[r2SCAN+rVV10] Y3GaS in Cmcm: resistivity times mean free path along worst axis = 52.3 ×10⁻¹⁶ Ω m², spin polarisation of current = 18 %
[r2SCAN meta-GGA] HfZr₂IrAu₂Al₃ in Amm2, no. 38: permittivity at 633 nm (ε1) = 4.7, permittivity at 633 nm (ε2) = 20
[DD-PBE0] IrSF in P3m1, no. 156, under an applied pressure of 2 GPa: calculated smallest direct gap = 2.887 eV
[r2SCAN meta-GGA] ordered Hf₀.₅Ti₀.₅P in P3̄m1, no. 164: width of hyperbolic range = 0.00 eV, mean interband ε2 from 800 to 2500 nm = 36
[r2SCAN+rVV10 with HSE06 band edges] R-3m NaHF2(11-20) on P63mc InN(10-10): valence offset (film less substrate) = -5.06 eV, conduction offset (film less substrate) = 3.67 eV
[r2SCAN+D3(BJ)-ATM] Si₂HCl₅ in P2₁/c, no. 14, under an applied pressure of 0.5 GPa: volume = 25 Å³ per atom
[r2SCAN meta-GGA] HfIr₆Zn₅ in Cmmm, no. 65: reflectance (450 nm) = 46 %, reflectance (550 nm) = 46 %, reflectance (633 nm) = 46 %, reflectance (650 nm) = 46 %
[DFT-LDA] ordered Sn₀.₂₅Ge₀.₇₅ in Cmcm, no. 63 (remark: doubtful: it includes the strain energy of another functional's geometry): formation energy = 0.0 eV per atom
[r2SCAN+rVV10] Al₂Si₄O₁₀(O₂) in P1̄, no. 2: isochoric specific heat at 298 K = 0.753 J/(g K)
[r2SCAN meta-GGA] CaFe₄B₄ in P4₂/n, no. 86: largest spin moment within a sphere = 1.82 μB, best other order less best altermagnet = -101 meV per magnetic atom
[r2SCAN + spin-orbit coupling] Pd₅SnSi in P4/mmm, no. 123, electron transport (remark: The undoped crystal's own electrons and holes change the coefficient by 10 μV/K or more up to 10²¹ per cm³ at 300 K, up to 10²¹ at 600 K and up to 10²¹ at 900 K, and the second set's often at heavier doping and lower temperature too. Those values, of which some even have their sign reversed, hang on the overlap, and on giving electrons and holes the same relaxation time): Seebeck coefficient at 600 K (doping 1e+18 per cm³) = 7 μV/K, Seebeck coefficient at 600 K (doping 1e+19 per cm³) = 7 μV/K, Seebeck coefficient at 600 K (doping 1e+20 per cm³) = 6 μV/K, Seebeck coefficient at 600 K (doping 1e+21 per cm³) = -2 μV/K
[r2SCAN + spin-orbit coupling] In₂SeS₂ in I4₁md, no. 109, p-type carriers: Seebeck coefficient at 300 K (doping 1e+18 per cm³) = 633 μV/K, Seebeck coefficient at 300 K (doping 1e+19 per cm³) = 437 μV/K, Seebeck coefficient at 300 K (doping 1e+20 per cm³) = 263 μV/K, Seebeck coefficient at 300 K (doping 1e+21 per cm³) = 130 μV/K
[r2SCAN meta-GGA] Sr14Sn3As12 in R3: volume = 30 Å³ per atom
[r2SCAN meta-GGA] FePt₂Cu in I4/mmm, no. 139: volume = 14 Å³ per atom
[HSE06 hybrid DFT] Cs₂YbCl₄ in I4/mmm, no. 139, under an applied pressure of 3 GPa: lowest optical phonon at the zone centre (negative if imaginary) = 42.91 cm⁻¹
[r2SCAN+rVV10] ZrCl₄ in P2/c, no. 13: shear modulus = 7.9 GPa, Young's modulus = 19.8 GPa, Poisson ratio = 0.25, density = 2.85 g/cm³, hydrostatic bulk modulus = 12.7 GPa, universal anisotropy index = 1.4; vs observed: density 2.803 g/cm³ (monoclinic, 288 K)
[HSE06 hybrid DFT] KCrP₂Se₅S₂ in C2, no. 5: calculated least direct gap = 2.60 eV
[r2SCAN meta-GGA] Ag₃Zn₄Ga₂ in P3m1, no. 156: nearest neighbours (Zn–Ga) = 2.48 Å, nearest neighbours (Zn–Zn) = 2.65 Å, nearest neighbours (Ag–Zn) = 2.73 Å, nearest neighbours (Ag–Ga) = 2.81 Å
[r2SCAN meta-GGA] RbNpO₄ in P2₁/c, no. 14: electrons per atom (filled shells, O 2p) = 4.4, band centre from the valence band top (filled shells, O 2p) = -2.32 eV
[r2SCAN meta-GGA] Cu10Fe2Sb4S13 in I-42m: hole mass (in the ab plane) = 1.8 m_e, hole mass (along c) = 4.4 m_e
[r2SCAN meta-GGA] Ti₃ZnCN in P3̄m1, no. 164: colour CIELAB (L*) = 76, colour CIELAB (a*) = 2, colour CIELAB (b*) = -2, colour CIELAB (C*) = 3
[r2SCAN + spin-orbit coupling] LaMnNiP₂ in I4̄m2, no. 119: magnetic anisotropy constant = -1.00 MJ/m³, magnetic anisotropy energy = -0.54 meV per magnetic atom, spin magnetisation = 0.54 T
[r2SCAN shifted to the HSE06 gap] Y4CuO7 in C2/m: onset of direct absorption at 1 per μm = 3.65 eV, calculated onset above band gap = 0.02 eV, onset of direct absorption at 10 per μm = 3.65 eV, direct absorption at 589 nm = 0.00 per μm, efficiency of an ideal solar cell 0.5 μm thick by direct absorption = 0.7 %
[r2SCAN meta-GGA] LaCoSi₂ in Cmcm, no. 63: formation energy = -0.7 eV per atom